Calculated properties

- monoclinic Cs₂NpV₃F₁₂ (No. 12): r2SCAN+U 3d orbital population per V atom (occupied states) 3.2, band center ε_3d − E_F of occupied V states -1.90 eV, 2p orbital population per F atom (occupied states) 5.6, band center ε_2p − E_F of occupied F states -6.43 eV
- PdAu8In2 (C2/m): r²SCAN 5p orbital population per In atom (occupied states) 2.3, band center ε_5p − E_F of occupied In states -4.40 eV
- rhombohedral Hf₃Ni₈Ga (No. 160): r²SCAN 5d orbital population per Hf atom (occupied states) 3.2, band center ε_5d − E_F of occupied Hf states -2.97 eV, 3d orbital population per Ni atom (occupied states) 8.8, band center ε_3d − E_F of occupied Ni states -2.24 eV, 4s orbital population per Ga atom (occupied states) 1.3, band center ε_4s − E_F of occupied Ga states -7.26 eV
- orthorhombic ZrVFe (No. 74): r²SCAN 4d orbital population per Zr atom (occupied states) 3.2, band center ε_4d − E_F of occupied Zr states -1.83 eV, 3d orbital population per V atom (occupied states) 3.9, band center ε_3d − E_F of occupied V states -1.74 eV, 3d orbital population per Fe atom (occupied states) 6.7, band center ε_3d − E_F of occupied Fe states -2.58 eV
- CsCl-type LaIn (No. 221): r²SCAN 5p orbital population per In atom (occupied states) 1.9, band center ε_5p − E_F of occupied In states -1.46 eV
- tetragonal CaHfRh (No. 129): r²SCAN 5d orbital population per Hf atom (occupied states) 3.0, band center ε_5d − E_F of occupied Hf states -2.40 eV, 4d orbital population per Rh atom (occupied states) 8.5, band center ε_4d − E_F of occupied Rh states -2.92 eV
- tetragonal BaYPt (No. 129): r²SCAN 5p orbital population per Ba atom (occupied states) 5.9, band center ε_5p − E_F of occupied Ba states -14.28 eV, 4d orbital population per Y atom (occupied states) 2.2, band center ε_4d − E_F of occupied Y states -2.12 eV, 5d orbital population per Pt atom (occupied states) 9.1, band center ε_5d − E_F of occupied Pt states -3.37 eV
- tetragonal LaRh₂Al₂ (No. 129): r²SCAN 5d orbital population per La atom (occupied states) 2.0, band center ε_5d − E_F of occupied La states -2.71 eV, 4f orbital population per La atom (occupied states) 0.2, band center ε_4f − E_F of occupied La states -1.98 eV, 4d orbital population per Rh atom (occupied states) 8.5, band center ε_4d − E_F of occupied Rh states -2.65 eV
- SrCa4La (P4/mmm): r²SCAN 5d orbital population per La atom (occupied states) 2.7, band center ε_5d − E_F of occupied La states -0.77 eV, 4f orbital population per La atom (occupied states) 0.1, band center ε_4f − E_F of occupied La states -0.41 eV
- cubic Mn₃Sn (No. 225): r²SCAN 3d orbital population per Mn atom (occupied states) 5.7, band center ε_3d − E_F of occupied Mn states -3.39 eV, 5s orbital population per Sn atom (occupied states) 1.5, band center ε_5s − E_F of occupied Sn states -8.78 eV, 5p orbital population per Sn atom (occupied states) 3.6, band center ε_5p − E_F of occupied Sn states -3.92 eV
- cubic YFe₄Zn (No. 216): r²SCAN 4d orbital population per Y atom (occupied states) 2.7, band center ε_4d − E_F of occupied Y states -2.36 eV, 3d orbital population per Fe atom (occupied states) 6.8, band center ε_3d − E_F of occupied Fe states -2.38 eV, 3d orbital population per Zn atom (occupied states) 9.9, band center ε_3d − E_F of occupied Zn states -7.20 eV
- tetragonal PdPtCuSn (No. 119): r²SCAN 4d orbital population per Pd atom (occupied states) 9.4, band center ε_4d − E_F of occupied Pd states -3.58 eV, 5d orbital population per Pt atom (occupied states) 9.1, band center ε_5d − E_F of occupied Pt states -3.77 eV, 3d orbital population per Cu atom (occupied states) 9.8, band center ε_3d − E_F of occupied Cu states -2.85 eV
- tetragonal LaTaVGe₂ (No. 119): r²SCAN 5d orbital population per La atom (occupied states) 2.2, band center ε_5d − E_F of occupied La states -2.58 eV, 4f orbital population per La atom (occupied states) 0.2, band center ε_4f − E_F of occupied La states -1.65 eV, 5d orbital population per Ta atom (occupied states) 4.1, band center ε_5d − E_F of occupied Ta states -1.87 eV
- Y3CrAl3Ge2 (P-62m): r²SCAN 4s orbital population per Ge atom (occupied states) 1.3, band center ε_4s − E_F of occupied Ge states -9.08 eV, 4p orbital population per Ge atom (occupied states) 3.1, band center ε_4p − E_F of occupied Ge states -2.94 eV
- Ba3Ag2Zn3 (Cmcm): r²SCAN 5p orbital population per Ba atom (occupied states) 6.0, band center ε_5p − E_F of occupied Ba states -14.21 eV, 4d orbital population per Ag atom (occupied states) 9.9, band center ε_4d − E_F of occupied Ag states -5.09 eV, 3d orbital population per Zn atom (occupied states) 10, band center ε_3d − E_F of occupied Zn states -7.45 eV
- tetragonal Eu₄Bi₂O (No. 139): r2SCAN+rVV10 6p orbital population per Bi atom (occupied states) 3.7, band center ε_6p − E_F of occupied Bi states -2.37 eV, 2p orbital population per O atom (occupied states) 4.8, band center ε_2p − E_F of occupied O states -4.86 eV
- tetragonal Ce₅Sn₃ (No. 140): r²SCAN 5d orbital population per Ce atom (occupied states) 2.1, band center ε_5d − E_F of occupied Ce states -1.54 eV, 4f orbital population per Ce atom (occupied states) 1.1, band center ε_4f − E_F of occupied Ce states -0.45 eV, 5s orbital population per Sn atom (occupied states) 1.3, band center ε_5s − E_F of occupied Sn states -7.07 eV
- monoclinic LaIrGa₂ (No. 11): r²SCAN 4s orbital population per Ga atom (occupied states) 1.1, band center ε_4s − E_F of occupied Ga states -6.69 eV, 4p orbital population per Ga atom (occupied states) 2.0, band center ε_4p − E_F of occupied Ga states -3.06 eV
- CoSnS (Pmn21): r²SCAN 3p orbital population per S atom (occupied states) 4.5, band center ε_3p − E_F of occupied S states -4.62 eV
- monoclinic Mg₃TeO₆ (No. 14): r²SCAN 5s orbital population per Te atom (occupied states) 0.6, mean energy of the filled tellurium 5s states measured from the valence band edge -8.92 eV, 5p orbital population per Te atom (occupied states) 1.2, mean energy of the filled tellurium 5p states measured from the valence band edge -5.07 eV, 2p orbital population per O atom (occupied states) 5.3, mean energy of the filled oxygen 2p states measured from the valence band edge -2.05 eV
- orthorhombic Sc₃Co₃Zn₈ (No. 71): r²SCAN 3d orbital population per Sc atom (occupied states) 2.2, band center ε_3d − E_F of occupied Sc states -1.86 eV, 3d orbital population per Co atom (occupied states) 7.9, band center ε_3d − E_F of occupied Co states -2.44 eV, 3d orbital population per Zn atom (occupied states) 10, band center ε_3d − E_F of occupied Zn states -7.52 eV
- CrTiNbO6 (P42nm): r2SCAN+U 2p orbital population per O atom (occupied states) 4.9, mean energy of the filled oxygen 2p states measured from the valence band edge -3.26 eV
- SrMg2PtAu (I4mm): r²SCAN 5d orbital population per Pt atom (occupied states) 9.5, band center ε_5d − E_F of occupied Pt states -3.01 eV, 5d orbital population per Au atom (occupied states) 9.8, band center ε_5d − E_F of occupied Au states -5.03 eV
- trigonal Mg₆Ag₁₀Zn (No. 162): r²SCAN 4d orbital population per Ag atom (occupied states) 9.9, band center ε_4d − E_F of occupied Ag states -5.16 eV, 3d orbital population per Zn atom (occupied states) 10, band center ε_3d − E_F of occupied Zn states -7.40 eV
- triclinic Ca₂(SO₃)(SO₄) (No. 2): r²SCAN 3p orbital population per S atom (occupied states) 1.6, mean energy of the filled sulfur 3p states measured from the valence band edge -6.15 eV, 2p orbital population per O atom (occupied states) 5.0, mean energy of the filled oxygen 2p states measured from the valence band edge -3.89 eV
- triclinic C₁₃H₈CuN₄O₆ (No. 2): r2SCAN+rVV10 2p orbital population per N atom (occupied states) 3.3, mean energy of the filled nitrogen 2p states measured from the valence band edge -5.05 eV, 1s orbital population per H atom (occupied states) 0.6, mean energy of the filled hydrogen 1s states measured from the valence band edge -6.77 eV
- C11H8Br3O7Re (P-1): r2SCAN+rVV10 5d orbital population per Re atom (occupied states) 5.6, mean energy of the filled rhenium 5d states measured from the valence band edge -2.58 eV, 1s orbital population per H atom (occupied states) 0.5, mean energy of the filled hydrogen 1s states measured from the valence band edge -6.13 eV, 2p orbital population per C atom (occupied states) 2.4, mean energy of the filled carbon 2p states measured from the valence band edge -5.77 eV
- monoclinic Sr₂AuZnN (No. 11): r²SCAN 5d orbital population per Au atom (occupied states) 9.8, band center ε_5d − E_F of occupied Au states -4.64 eV, 3d orbital population per Zn atom (occupied states) 10, band center ε_3d − E_F of occupied Zn states -7.44 eV, 2p orbital population per N atom (occupied states) 4.8, band center ε_2p − E_F of occupied N states -2.34 eV
- hexagonal ZrSn₂ (No. 180): r²SCAN 4d orbital population per Zr atom (occupied states) 3.2, band center ε_4d − E_F of occupied Zr states -1.65 eV, 5s orbital population per Sn atom (occupied states) 1.4, band center ε_5s − E_F of occupied Sn states -7.14 eV, 5p orbital population per Sn atom (occupied states) 2.6, band center ε_5p − E_F of occupied Sn states -2.92 eV
- tetragonal La₅Zn₄In (No. 123): r²SCAN 5d orbital population per La atom (occupied states) 2.6, band center ε_5d − E_F of occupied La states -1.55 eV, 4f orbital population per La atom (occupied states) 0.1, band center ε_4f − E_F of occupied La states -0.92 eV, 3d orbital population per Zn atom (occupied states) 9.9, band center ε_3d − E_F of occupied Zn states -7.16 eV
- tetragonal Sc₄NiB₁₄ (No. 128): r²SCAN 3d orbital population per Sc atom (occupied states) 1.7, band center ε_3d − E_F of occupied Sc states -3.22 eV, 3d orbital population per Ni atom (occupied states) 8.7, band center ε_3d − E_F of occupied Ni states -3.27 eV, 2p orbital population per B atom (occupied states) 2.6, band center ε_2p − E_F of occupied B states -5.10 eV
- FrYZnTe3 (Cmcm): r2SCAN+rVV10 4d orbital population per Y atom (occupied states) 1.9, 3d orbital population per Zn atom (occupied states) 10, mean energy of the filled zinc 3d states measured from the valence band edge -6.91 eV, 5s orbital population per Te atom (occupied states) 1.8, mean energy of the filled tellurium 5s states measured from the valence band edge -10.58 eV, 5p orbital population per Te atom (occupied states) 4.9